First-principles data

## Ba2AlBiO6 in No. 225
PBEsol results
softest optical mode frequency at q = 0 (negative if unstable): 79.65 cm⁻¹
mean linear thermal expansivity at 300 K: 12.83 ppm/°C
mode-averaged Grüneisen parameter at T = 300 K: 2.074
constant-pressure heat capacity at 300 K: 214.6 J/(mol K)
entropy at 298.15 K: 241.2 J/(mol K)

## K4CdP2 in R-3m
PET-OMAD-S (machine-learned potential) results
softest optical mode frequency at q = 0 (negative if unstable): 47.43 cm⁻¹
mean linear thermal expansivity at 300 K: 31.31 ppm/°C
α⊥c(300 K): 33.32 ppm/°C
linear thermal expansivity along c at 300 K: 27.31 ppm/°C
mode-averaged Grüneisen parameter at T = 300 K: 1.351
constant-pressure heat capacity at 300 K: 174.65 J/(mol K)

## VSi in P213
r2SCAN results
softest optical mode frequency at q = 0 (negative if unstable): 168.1 cm⁻¹
mean linear thermal expansivity at 300 K: 7.303 ppm/°C
mode-averaged Grüneisen parameter at T = 300 K: 1.516
constant-pressure heat capacity at 300 K: 43.70 J/(mol K)
entropy at 298.15 K: 43.52 J/(mol K)

## MgBeSe2 in I-42d
PBEsol results
softest optical mode frequency at q = 0 (negative if unstable): 90.12 cm⁻¹
average ε∞: 5.526
mean linear thermal expansivity at 300 K: 5.854 ppm/°C
mode-averaged Grüneisen parameter at T = 300 K: 0.630
constant-pressure heat capacity at 300 K: 86.56 J/(mol K)
entropy at 298.15 K: 111.16 J/(mol K)

## PtPdSi in F-43m
PBEsol results
softest optical mode frequency at q = 0 (negative if unstable): 182.5 cm⁻¹
mean linear thermal expansivity at 300 K: 8.384 ppm/°C
mode-averaged Grüneisen parameter at T = 300 K: 2.077
constant-pressure heat capacity at 300 K: 70.26 J/(mol K)
entropy at 298.15 K: 93.45 J/(mol K)

## GaAlAsSb in No. 156
PET-OMAD-S (machine-learned potential) results
softest optical mode frequency at q = 0 (negative if unstable): 51.76 cm⁻¹
mean linear thermal expansivity at 300 K: 6.241 ppm/°C
α⊥c(300 K): 10.15 ppm/°C
linear thermal expansivity along c at 300 K: -1.586 ppm/°C
mode-averaged Grüneisen parameter at T = 300 K: 0.699
constant-pressure heat capacity at 300 K: 92.80 J/(mol K)

## otavite (CdCO3), at 4.5 GPa
PET-OMAD-S (machine-learned potential) results
softest optical mode frequency at q = 0 (negative if unstable): 68.10 cm⁻¹
mean linear thermal expansivity at 300 K: 6.056 ppm/°C
mode-averaged Grüneisen parameter at T = 300 K: 0.821
constant-pressure heat capacity at 300 K: 80.60 J/(mol K)
entropy at 298.15 K: 94.70 J/(mol K)
experiment: CdCO3 (R-3c) at ambient pressure: heat capacity = 82 J/(mol K) (298 K), standard entropy = 105.4 J/(mol K) (298 K); CdCO3 (otavite, R-3c) at ambient pressure: linear thermal expansion coefficient = 22.7 10⁻⁶/K (along c, 293 to 593 K)

## WC-type ZrTe
PBEsol results
softest optical mode frequency at q = 0 (negative if unstable): 207.6 cm⁻¹
mean linear thermal expansivity at 300 K: 8.292 ppm/°C
mode-averaged Grüneisen parameter at T = 300 K: 1.499
constant-pressure heat capacity at 300 K: 48.20 J/(mol K)
entropy at 298.15 K: 68.30 J/(mol K)